Simulation summary

Within r²SCAN, CaPt (Pm-3m) is found to have a unit-cell volume of 41.56 Å³ and a number of formula units Z of 1.
Within r²SCAN+U, Rb2KCo2F7 (Imm2, No. 44) is found to have a unit-cell volume of 367.4 Å³ and a number of formula units Z of 2.
Ga5As4Sb (Imm2, No. 44) was studied in r²SCAN, where its unit-cell volume equals 477.8 Å³, its number of formula units Z equals 2 and its volume per atom equals 23.89 Å³.
Within r²SCAN, lanthanum tantalum oxynitride (Fmmm, No. 69) is found to have a unit-cell volume of 525.2 Å³ and a number of formula units Z of 8.